Computed values

Calculations on Ru2MgLaGe2 (P4mm) with r²SCAN yield a wavelength of the dip in R(λ) of 630 nm and a dip reflectance of 47 %.

With r²SCAN, we obtain for SnMgY2O6 (P21/c) an enthalpy of formation of -3.10 eV/atom.

With r2SCAN+rVV10, we obtain for CaAgSeI (R-3m) an energy above hull (E_hull) of 20 meV atom⁻¹, a cohesive energy (E_coh) of 3.69 eV/atom, a D_calc of 5.07 g cm⁻³ and a formation energy E_f calculated with spin–orbit coupling (SOC) of -1.295 eV/atom.

With r²SCAN, we obtain for Ru2BaO6 (P-31m) a magnetic moment per atom of 0.00 Bohr magnetons per atom.

Calculations on ZnFe4Hf (F-43m) with r²SCAN yield a site-resolved magnetic moment (Hf) of -0.51 μB, a site-resolved magnetic moment (Fe) of 2.49 μB and a site-resolved magnetic moment (Zn) of -0.11 μB.

With r2SCAN+D3(BJ)-ATM, we obtain for ordered CdS0.6Se0.2Te0.2 (R3m) an enthalpy of formation of -0.74 eV/atom.

With r²SCAN, we obtain for Co12CeB6 (R-3m) a B 2p electron count per atom (filled states) of 2.7 and a boron 2p band centre (filled states only, Fermi level at zero) of -4.36 eV.

Calculations on the a-Al2O3/crystalline MoRe interface, with 4.5 interfacial O atoms per nm² with r²SCAN (remark: a learned potential made the glass; this method failed its lab check) yield a Φm,eff of 4.546 eV.

Calculations on Cu2Ga2Sn (P-3m1) (on the lattice of Rh2Ga2Sn) with GGA-PBEsol yield a nearest-neighbor distance averaged over all atoms of 2.471 Å and an average of the 11 shortest interatomic distances from the Cu site of 2.758 Å.

With HSE, we obtain for a randomly substituted solid solution of Mo0.375Al0.625N (P63mc) a calculated energy gap of 0.65 eV.

With r²SCAN, we obtain for Pt3GeSi2 (P21/m) a volume per atom of 15.5 A^3/atom.

Calculations on TaCuTe2 (P21/m) with r²SCAN yield an average Bader volume of Cu of 14.3 Å³, an average Bader volume of Ta of 16.5 Å³ and an average Bader volume of Te of 29.4 Å³.